TlCu2TaTe4 (Ama2, orthorhombic) (temperature: 600, bands: hse06, doping: 21) was studied in Boltzmann transport at a constant relaxation time (r2SCAN's bands fitted to HSE06's, with spin-orbit coupling), where its p-type Seebeck coefficient S (CRTA, p = 10²¹ cm⁻³, T = 600 K) equals 77 μV K⁻¹, its inertial (conductivity) effective mass at 10²¹ holes/cm³ and 600 K equals 1.35 m_0, its complexity factor Nv*K* for p-type doping of 10²¹ carriers/cm³ at 600 K equals 1.0, its p-type power factor maximised over carrier concentration at 600 K for a 10 fs scattering time equals 16.2 μW/(cm K²), its maximum p-type power factor along the best axis at 600 K (τ = 10 fs) equals 27.5 μW/(cm K²) and its best-to-worst-axis S²σ ratio at 600 K, at the hole concentration that maximizes the best-axis S²σ equals 2.7.